Simulation summary

formula & method & remark & result \\
\hline
amorphous Al29Hf28La27Y16 oxide & r2SCAN with HSE06's shift & a learned potential made the glass & computed Tauc bandgap E_g 5.691 eV; n(633 nm) 1.957 \\
a-SiO2–Na2O–ZnO (86.5 mol% SiO2, 8.1 mol% Na2O, 5.4 mol% ZnO) & r2SCAN with HSE06's shift & a learned potential made the glass & computed Tauc bandgap E_g 6.180 eV; n(633 nm) 1.498 \\
a-As19Te14Se67 (at.%) & r2SCAN with HSE06's shift & a learned potential made the glass; this method failed a lab check: Tauc gap, between like materials & computed Tauc bandgap E_g 1.197 eV \\
a-Sn15Ge7As13Se65 (at.%) & r2SCAN with HSE06's shift & a learned potential made the glass; this method failed a lab check: Tauc gap, between like materials & computed Tauc bandgap E_g 1.250 eV \\